Computed values

Be₂WTa₂ [No. 127] was studied in r²SCAN, where its EFG tensor eigenvalue V_zz for Be equals 0.18 ×10²¹ V/m², its beryllium electric field gradient (EFG) asymmetry parameter equals 0.29, its Be NQCC (absolute value) equals 0.232 MHz and its maximum beryllium nuclear quadrupole resonance (NQR) frequency equals 0.117 MHz. Within r²SCAN, Y₃Ba₃NaSi₆O₂₀ [No. 40] is found to have an elastic stiffness constant C44 of 40.4 GPa, an elastic stiffness constant C55 of 46.5 GPa and an elastic stiffness constant C66 of 52.1 GPa. Within r²SCAN, Ti₃Sc₅N₈ [No. 166] is found to have a sum of the elastic compliance constants s11 and s12 at 0 K of 1.84 1/TPa, a s13(0 K) of -0.42 1/TPa and a s33(0 K) of 2.23 1/TPa. Ga₃Ru₄Ti₂ [No. 164] was studied in r²SCAN, where its atomic volume equals 14.1 Å3/atom. A Ge-on-Pt substitution (Ge_Pt) in 1T-PtTe₂ (1 in 9) was studied in r²SCAN, where its density of states within about 0.4 eV of the Fermi energy equals 0.327 states/eV per atom. InRh₅Ca₂Si₂ [No. 127] was studied in r²SCAN, where its Drude plasma energy ħΩ_p equals 3.05 eV, its r.m.s. Fermi speed equals 3.81 ×10⁵ m/s, its ρ_0 × λ equals 23.2 ×10⁻¹⁶ Ω m², its lowest free-carrier plasma energy equals 2.23 eV, its largest intraband plasma frequency equals 4.23 eV and its ρ × λ (best axis) equals 11.5 ×10⁻¹⁶ Ω m². Within r²SCAN, the (001) surface of CuMg2V2O8 [P21/c] (ending in O (out of VO) over O, V (out of VO) and Mg) is found to have a γ_surf of 0.97 J m⁻². Within LDA, epsilon-Mn₄N (+1% uniaxial strain along [001]) is found to have a net magnetization of 2.19 μB/atom. When unstrained Mn4N (Pm-3m) is measured, the saturation moment per atom is 0.2 μB (0 K). Within r²SCAN+rVV10, CaAgBi [P63mc] is found to have a pressure derivative of the highest mode frequency of 5.2 cm-1/GPa, a mode Grüneisen parameter γ of the highest optical phonon of 1.29, a min. Grüneisen γ (modes ≥ 50 cm-1) of 1.29 and a K of 52 GPa. Within vdW-DF3-opt2, pyrite CoS₂ is found to have a c33 of 238 GPa, a c44 of 77.3 GPa and a c66 of 77.3 GPa. NiTa₃W₂ [No. 123] was studied in r²SCAN, where its atomic volume equals 16.0 Å3/atom. A C-on-P substitution (C_P) in Zn₂Rb₂AsP [No. 187] (in the growth that favours it most) was studied in r²SCAN+rVV10 with HSE06 band edges (remark: further charges may be stable), where its defect formation energy E^f for a mid-gap Fermi level equals 3.15 eV. Fr₂PoCl₆ [No. 225] was studied in r²SCAN+rVV10, where its m_e* (DOS) equals 1.8 m0, its effective conduction band density of states (300 K) equals 6.1e+19 cm^-3, its energy distance from the lowest conduction band to the next equals 0.63 eV, its hole mass equals 2.7 m0, its density of states effective mass of holes equals 9.0 m0 and its hole effective density of states (Nv) at room temperature equals 6.8e+20 cm^-3. Within r²SCAN, CmSi2 [I41/amd] is found to have a ΔE_f of -0.55 eV per atom. Within r²SCAN with HSE06 band edges, Se on S's site in PtS [P42/mmc] (in the growth that favours it most) is found to have a defect formation energy ΔH_D,q (q = 0, E_F = E_V) of 0.21 eV. Within r²SCAN+U, Mo₄Li₂O₁₃ [No. 2] is found to have a compression modulus of 56 GPa. AgFeV2O7 [P-1] (at 300 K) was studied in r²SCAN+U, where its median MFP of heat-carrying phonons equals 2.1 nm, its median group velocity v_g of the heat carriers equals 1.9 km/s and its median phonon scattering time for heat-carrying modes equals 1.3 ps. Within rMS-RPBEl, GaAl₂WTiHf [No. 10] (2 + 2 superlattice) is found to have a ΔE_f of -0.31 eV per atom. Within PBEsol, F substituting for N in Hf3AlN [Cmcm] (1 in 6) is found to have a density of states within about 0.4 eV of the Fermi energy of 0.524 states/eV per atom. In₃Ni₃RuTi [No. 38] was studied in MACE-MPA-0 (machine-learned potential) (remark: without LO-TO splitting), where its highest-frequency Γ mode without LO–TO splitting equals 222 cm-1. AlNi₂La [No. 59] was studied in r²SCAN, where its average volume of lanthanum atoms by Bader partitioning equals 23.3 Å^3, its average volume of nickel atoms by Bader partitioning equals 20.0 Å^3 and its average volume of aluminum atoms by Bader partitioning equals 10.7 Å^3. Within r²SCAN+rVV10, a Nd₂O₃(0001)/hexagonal Si₃N₄(0001) junction is found to have a work of separation W_sep of 3.46 J m⁻², a shortest interatomic distance across the interface of 1.68 Å and a dipole-induced potential shift at the interface of -2.10 eV. Within HSE06, S substituting for O (site 4 of 4) in NbVO5 [Pnma] (1 in 20) is found to have a computed maximum bandgap in the neighbourhood of the Fermi energy of 2.277 eV and a computed gap between the highest occupied and lowest unoccupied levels of 2.277 eV. Cs₃B₃O₄(OH)₄·2H₂O [No. 36] was studied in r²SCAN, where its average QTAIM charge of Cs equals 0.89 e, its average QTAIM charge of H equals 0.61 e, its average QTAIM charge of B equals 2.42 e and its average QTAIM charge of O equals -1.48 e. LaCa₂Ge₄ [No. 71] was studied in r²SCAN, where its computed band gap equals 0.00 eV. Within r²SCAN, Ni₆CaB₄ [No. 164] is found to have a g(E_F) of 0.52 per eV per atom. ZrSe5 [Cmcm] (-2.4% uniaxial strain along [001]) was studied in r²SCAN+D3(BJ), where its lattice parameter along the a axis equals 3.724 Å, its cell parameter along the b axis equals 13.82 Å, its unit-cell parameter c equals 12.05 Å, its density ρ equals 5.205 g/cm3, its mean distance to the closest neighbouring atom equals 2.545 Å and its distance from zirconium to the closest atom in its first coordination shell equals 2.730 Å. Zn₃Rh₆NbHf₂ [No. 71] (-2.25% uniaxial strain along [010]) was studied in PBEsol (remark: without LO-TO splitting), where its highest-frequency Γ mode without LO–TO splitting equals 228 cm-1. Within vdW-DF-cx, CuCa₃ON₂ [No. 123] is found to have a net magnetization of 0.00 μB/atom. Fe₄LaSi₄ [No. 87] was studied in r²SCAN, where its EFG tensor eigenvalue V_zz for La equals 11.2 ×10²¹ V/m², its lanthanum electric field gradient (EFG) asymmetry parameter equals 0.00, its La NQCC (absolute value) equals 56.0 MHz, its maximum lanthanum nuclear quadrupole resonance (NQR) frequency equals 12.0 MHz, its EFG tensor eigenvalue V_zz for Fe equals 3.14 ×10²¹ V/m² and its iron electric field gradient (EFG) asymmetry parameter equals 0.04. Ca3Au2Bi [P-3m1] was studied in r²SCAN (remark: metallic, and in good metals electrons carry most of the heat), where its Pugh's ratio B/G equals 2.17, its v_l equals 3.00 km/s, its transverse elastic wave velocity v_t equals 1.61 km/s, its v_m equals 1.79 km/s, its Debye temperature θ_D equals 179 K and its minimum lattice thermal conductivity equals 0.39 W/mK. CoTh₂B₁₀ [No. 55] was studied in r²SCAN, where its shear modulus μ equals 174 GPa, its Young modulus equals 413 GPa, its Poisson's ratio (μ) equals 0.18, its density ρ equals 7.98 g/cm3, its K equals 218 GPa and its universal anisotropy equals 0.23.